Simulation summary

formula; space group; method; G [GPa]; elastic modulus [GPa]; Poisson ratio; crystal density [g/cm³]; incompressibility K [GPa]; elastic anisotropy (universal index)
BaPdPtAl2; P4/nmm, No. 129; DFT (r2SCAN); 18.1; 50.7; 0.40; 7.75; 83.4; 2.1
K3CaHAs2O8; C2/m, No. 12; DFT (r2SCAN); 29.1; 73.8; 0.27; 3.19; 52.5; 0.93
SrAgAuZn2; Imm2; DFT (r2SCAN); 16.0; 44.3; 0.39; 8.12; 63.0; 0.35
Cs2MgSn; Cmcm; DFT (r2SCAN); 5.1; 13.3; 0.31; 3.53; 11.5; 2.3